DFT results

crystal & symmetry & functional & result \\
\hline
Al2 N1 P1 & No. 156 & PET-OMAD-S (machine-learned potential) & lowest zone-center optical phonon frequency (negative if imaginary) 144.8 cm^-1; average linear thermal expansion coefficient at 300 K 4.935 ×10⁻⁶ K⁻¹; CTE perpendicular to c at 300 K 10.36 ×10⁻⁶ K⁻¹; CTE ∥ c at 300 K -5.919 ×10⁻⁶ K⁻¹; macroscopic Grüneisen parameter at 300 K 0.777; heat capacity at 300 K under constant pressure 76.60 J/(mol K) \\
In3 Lu1 & No. 221 & DFT-PBEsol & lowest zone-center optical phonon frequency (negative if imaginary) 90.11 cm^-1; average linear thermal expansion coefficient at 300 K 18.28 ×10⁻⁶ K⁻¹; macroscopic Grüneisen parameter at 300 K 1.959; heat capacity at 300 K under constant pressure 102.28 J/(mol K); entropy (298.15 K) 185.12 J/(mol K) \\